Simulation summary

formula	symmetry	system	method	result
Pt<sub>2</sub>PdRu	P4/mmm	-	DFT (r2SCAN)	plasma frequency 6.54 eV; rms Fermi velocity 4.39 ×10⁵ m/s; resistivity times mean free path 5.79 ×10⁻¹⁶ Ω m²; lowest plasma frequency 5.61 eV; highest plasma frequency 6.96 eV; resistivity times mean free path along best axis 5.01 ×10⁻¹⁶ Ω m²
GdV<sub>x</sub>Ga<sub>1−x</sub>O<sub>3</sub> (x = 0.375)	Pnma	random-alloy phase	hybrid DFT (HSE06)	computed band gap 2.84 eV
La<sub>3</sub>Ca<sub>2</sub>Ge<sub>5</sub>	Cmcm	-	DFT (r2SCAN)	volume 26.1 Å³ per atom
Cu<sub>2</sub>Ti<sub>3</sub>Hf<sub>2</sub>	R3m	-	DFT (r2SCAN)	states at the Fermi level per eV per atom of its element (Hf 5d) 0.71; states at the Fermi level per eV per atom of its element (Ti 3d) 0.69; states at the Fermi level per eV per atom of its element (Cu 3d) 0.14